First-principles data

Crystal & Space group & Case & Theory & Remark & Result \\
\hline
CsSm(CO₃)₂ & C2/c & Mg dopant on a Sm site, defect formation energy minimized over growth conditions & r2SCAN with HSE06 band edges & further charges may be stable & formation energy in the 0 charge state with the Fermi level at the valence band maximum 1.26 eV; formation energy in the -1 charge state with the Fermi level at the valence band maximum 3.24 eV \\
BaCuScS₃ & Cmcm & F dopant on a S site, 4c site (0, 0.94, 0.25), most favorable growth conditions for this defect & r2SCAN with HSE06 band edges & - & formation energy in the +1 charge state with the Fermi level at the valence band maximum 0.33 eV; formation energy in the 0 charge state with the Fermi level at the valence band maximum 2.07 eV \\
magnesium nitride & Ia-3 & Pm dopant on a Mg site, defect formation energy minimized over growth conditions & r2SCAN with HSE06 band edges & further charges may be stable & formation energy in the +1 charge state with the Fermi level at the valence band maximum -0.58 eV; formation energy in the 0 charge state with the Fermi level at the valence band maximum 2.14 eV \\
Ba2Ga6O11 & Pnnm & C on O's site, site 8h at 0.14 0.95 0.16, in the growth that favours it most & r2SCAN with HSE06 band edges & further charges may be stable & formation energy in the +2 charge state with the Fermi level at the valence band maximum -0.26 eV; formation energy in the +1 charge state with the Fermi level at the valence band maximum 2.08 eV; formation energy in the 0 charge state with the Fermi level at the valence band maximum 4.27 eV; formation energy in the -1 charge state with the Fermi level at the valence band maximum 7.00 eV \\
ordered Mg₀.₂₅Hg₀.₂₅Zn₀.₅Se & I-42m & Al dopant on a Mg site, defect formation energy minimized over growth conditions & r2SCAN+rVV10 with HSE06 band edges & - & formation energy in the +1 charge state with the Fermi level at the valence band maximum -1.12 eV; formation energy in the 0 charge state with the Fermi level at the valence band maximum 0.84 eV; formation energy in the -1 charge state with the Fermi level at the valence band maximum 3.58 eV \\
cuprite (cuprous oxide) & - & Li dopant on a Cu site, defect formation energy minimized over growth conditions & r2SCAN with HSE06 band edges & - & formation energy in the 0 charge state with the Fermi level at the valence band maximum 0.32 eV \\
HgZn₂Te₃ & Cc & Te-site vacancy, 4a site at x = 0.14, y = 0.09, z = 0.39, growth conditions giving the lowest defect formation energy & r2SCAN+rVV10 with HSE06 band edges & - & formation energy in the +2 charge state with the Fermi level at the valence band maximum 1.09 eV; formation energy in the +1 charge state with the Fermi level at the valence band maximum 1.97 eV; formation energy in the 0 charge state with the Fermi level at the valence band maximum 1.77 eV; formation energy in the -1 charge state with the Fermi level at the valence band maximum 2.81 eV; formation energy in the -2 charge state with the Fermi level at the valence band maximum 3.47 eV \\
Li₆Ho(BO₃)₃ & P2₁/c & Mg dopant on a Ho site, defect formation energy minimized over growth conditions & r2SCAN with HSE06 band edges & further charges may be stable & formation energy in the 0 charge state with the Fermi level at the valence band maximum 1.56 eV; formation energy in the -1 charge state with the Fermi level at the valence band maximum 3.41 eV \\
Y₂ZnS₄ & Pnma & antisite Zn on the S sublattice, 8d site (0.17, 0.52, 0.25), growth conditions most favorable to the defect & r2SCAN with HSE06 band edges & further charges may be stable & formation energy in the -2 charge state with the Fermi level at the valence band maximum 9.81 eV \\
BaCu2GeS4 & P3121 & Al on Ge's site, in the growth that favours it most & r2SCAN with HSE06 band edges & - & formation energy in the +1 charge state with the Fermi level at the valence band maximum 1.07 eV; formation energy in the 0 charge state with the Fermi level at the valence band maximum 0.89 eV; formation energy in the -1 charge state with the Fermi level at the valence band maximum 0.99 eV \\
Hf₃SiO₈ & I-42m & interstitial H, defect formation energy minimized over growth conditions & r2SCAN with HSE06 band edges & - & formation energy in the +1 charge state with the Fermi level at the valence band maximum -1.75 eV; formation energy in the -1 charge state with the Fermi level at the valence band maximum 6.63 eV \\
BaBi2O4 & C2/m & interstitial Bi, in the growth that favours it most & r2SCAN+rVV10 with HSE06 band edges & further charges may be stable & formation energy in the +3 charge state with the Fermi level at the valence band maximum -3.25 eV; formation energy in the +2 charge state with the Fermi level at the valence band maximum -0.67 eV; formation energy in the +1 charge state with the Fermi level at the valence band maximum 1.11 eV \\
Ba₂VN₃ & Cmce & N self-interstitial, defect formation energy minimized over growth conditions & r2SCAN with HSE06 band edges & further charges may be stable & formation energy in the +1 charge state with the Fermi level at the valence band maximum 1.41 eV; formation energy in the 0 charge state with the Fermi level at the valence band maximum 1.88 eV; formation energy in the -1 charge state with the Fermi level at the valence band maximum 3.61 eV \\
Zn₄P₆ON₁₂ & I-43m & S dopant on a N site, atomic chemical potentials pinned by the products of host decomposition & r2SCAN with HSE06 band edges & further charges may be stable & formation energy in the +1 charge state with the Fermi level at the valence band maximum 2.59 eV; formation energy in the 0 charge state with the Fermi level at the valence band maximum 6.40 eV; formation energy in the -1 charge state with the Fermi level at the valence band maximum 10.18 eV \\
Mg₂Ge₃O₈ & C2/m & antisite Mg on the Ge sublattice, 2a site at x = 0, y = 0, z = 0, growth conditions giving the lowest defect formation energy & r2SCAN with HSE06 band edges & further charges may be stable & formation energy in the -1 charge state with the Fermi level at the valence band maximum 5.40 eV; formation energy in the -2 charge state with the Fermi level at the valence band maximum 7.47 eV \\
Ag2Ga2TeS3 & C2 & Mg on Ga's site, in the growth that favours it most & r2SCAN with HSE06 band edges & - & formation energy in the 0 charge state with the Fermi level at the valence band maximum 1.63 eV; formation energy in the -1 charge state with the Fermi level at the valence band maximum 1.72 eV \\
rubidium dihydrogen phosphite & P2₁/c & H self-interstitial, atomic chemical potentials pinned by the products of host decomposition & r2SCAN with HSE06 band edges & - & formation energy in the +1 charge state with the Fermi level at the valence band maximum -2.74 eV; formation energy in the 0 charge state with the Fermi level at the valence band maximum 1.89 eV \\
MgHg2S3 & Cmc21 & interstitial Hg, in the growth that favours it most & r2SCAN+rVV10 with HSE06 band edges & further charges may be stable & formation energy in the +2 charge state with the Fermi level at the valence band maximum -1.38 eV; formation energy in the 0 charge state with the Fermi level at the valence band maximum 2.01 eV \\
zircon-type scandium arsenate & I4₁/amd & Mn dopant on a Sc site, defect formation energy minimized over growth conditions & r2SCAN with HSE06 band edges & further charges may be stable & formation energy in the -1 charge state with the Fermi level at the valence band maximum 3.68 eV; formation energy in the -2 charge state with the Fermi level at the valence band maximum 9.40 eV; formation energy in the -3 charge state with the Fermi level at the valence band maximum 15.09 eV \\
wolframite-type InVO4 & P2/c & N on O's site, site 4g at 0.25 0.12 0.61, in the growth that favours it most & r2SCAN with HSE06 band edges & - & formation energy in the +3 charge state with the Fermi level at the valence band maximum -0.30 eV; formation energy in the +2 charge state with the Fermi level at the valence band maximum 0.32 eV; formation energy in the +1 charge state with the Fermi level at the valence band maximum 1.96 eV; formation energy in the 0 charge state with the Fermi level at the valence band maximum 3.90 eV; formation energy in the -1 charge state with the Fermi level at the valence band maximum 5.35 eV \\
ordered Ge₀.₂₅Si₀.₇₅O₂ & P3₂21 & antisite Si on the Ge sublattice, defect formation energy minimized over growth conditions & r2SCAN with HSE06 band edges & further charges may be stable; Its formation energy is below zero at every Fermi level, so either the crystal takes up this defect in bulk, or a competing phase that would limit it isn't listed & formation energy in the 0 charge state with the Fermi level at the valence band maximum -0.42 eV \\
ZnIn₂TeSe₃ & P1 & Zn-site vacancy, defect formation energy minimized over growth conditions & r2SCAN+rVV10 with HSE06 band edges & - & formation energy in the +4 charge state with the Fermi level at the valence band maximum 2.83 eV; formation energy in the +3 charge state with the Fermi level at the valence band maximum 2.42 eV; formation energy in the +2 charge state with the Fermi level at the valence band maximum 1.92 eV; formation energy in the +1 charge state with the Fermi level at the valence band maximum 1.88 eV; formation energy in the 0 charge state with the Fermi level at the valence band maximum 1.87 eV; formation energy in the -1 charge state with the Fermi level at the valence band maximum 2.15 eV \\
ordered Sr₀.₅Ca₀.₅Te₀.₅Se₀.₅ & R3m & Sr-site vacancy, defect formation energy minimized over growth conditions & r2SCAN+rVV10 with HSE06 band edges & - & formation energy in the +2 charge state with the Fermi level at the valence band maximum 1.69 eV; formation energy in the -1 charge state with the Fermi level at the valence band maximum 2.49 eV; formation energy in the -2 charge state with the Fermi level at the valence band maximum 3.27 eV \\
Y₃ScO₆ & Ia-3 & antisite Sc on the Y sublattice, defect formation energy minimized over growth conditions & r2SCAN with HSE06 band edges & - & formation energy in the -1 charge state with the Fermi level at the valence band maximum 5.34 eV; formation energy in the -2 charge state with the Fermi level at the valence band maximum 10.74 eV \\